Computed values

[DFT (r2SCAN)] Na2BSO4F3 (space group P-1): Vzz(B) = -0.25 ×10²¹ V/m², boron electric field gradient (EFG) asymmetry parameter = 0.28, magnitude of the B quadrupole coupling constant = 0.247 MHz, position of the highest-frequency peak in the boron NQR spectrum = 0.125 MHz, Vzz(S) = 5.19 ×10²¹ V/m², sulfur electric field gradient (EFG) asymmetry parameter = 0.10
[DFT (r2SCAN)] TiZnAl (space group Imma): Vzz(Ti) = 0.63 ×10²¹ V/m², titanium electric field gradient (EFG) asymmetry parameter = 0.30, magnitude of the Ti quadrupole coupling constant = 3.75 MHz, position of the highest-frequency peak in the titanium NQR spectrum = 0.796 MHz, Vzz(Zn) = 1.24 ×10²¹ V/m², zinc electric field gradient (EFG) asymmetry parameter = 0.54
[r²SCAN+rVV10] C12H4Cl8CrN2 (space group C2/c): Vzz(Cr) = 4.62 ×10²¹ V/m², chromium electric field gradient (EFG) asymmetry parameter = 0.97, magnitude of the Cr quadrupole coupling constant = 16.8 MHz, position of the highest-frequency peak in the chromium NQR spectrum = 9.61 MHz, Vzz(N) = -2.12 ×10²¹ V/m², nitrogen electric field gradient (EFG) asymmetry parameter = 0.65
[DFT (r2SCAN)] Cs2Pa3ReO12 (space group R-3m): Vzz(Re) = 2.06 ×10²¹ V/m², rhenium electric field gradient (EFG) asymmetry parameter = 0.00, magnitude of the Re quadrupole coupling constant = 96.7 MHz, position of the highest-frequency peak in the rhenium NQR spectrum = 29.0 MHz
[DFT (r2SCAN)] YIrAs (space group I41md): Vzz(Y) = 2.77 ×10²¹ V/m², yttrium electric field gradient (EFG) asymmetry parameter = 0.35, Vzz(As) = 0.98 ×10²¹ V/m², arsenic electric field gradient (EFG) asymmetry parameter = 0.59, magnitude of the As quadrupole coupling constant = 7.34 MHz, position of the highest-frequency peak in the arsenic NQR spectrum = 3.88 MHz
[DFT (r2SCAN)] CaAl2Se2S2 (space group Cccm): Vzz(Ca) = 1.16 ×10²¹ V/m², calcium electric field gradient (EFG) asymmetry parameter = 0.41, magnitude of the Ca quadrupole coupling constant = 1.15 MHz, position of the highest-frequency peak in the calcium NQR spectrum = 0.242 MHz, Vzz(Al) = -1.26 ×10²¹ V/m², aluminum electric field gradient (EFG) asymmetry parameter = 0.26
[DFT (r2SCAN)] PrFe4B4 (space group P42/n): Vzz(Fe) = -5.92 ×10²¹ V/m², iron electric field gradient (EFG) asymmetry parameter = 0.56, Vzz(B) = 1.15 ×10²¹ V/m², boron electric field gradient (EFG) asymmetry parameter = 0.26, magnitude of the B quadrupole coupling constant = 1.13 MHz, position of the highest-frequency peak in the boron NQR spectrum = 0.570 MHz
[r²SCAN+rVV10] Ba2Pd3Bi5 (space group Ibam): Vzz(Ba) = -0.67 ×10²¹ V/m², barium electric field gradient (EFG) asymmetry parameter = 0.69, magnitude of the Ba quadrupole coupling constant = 3.84 MHz, position of the highest-frequency peak in the barium NQR spectrum = 2.07 MHz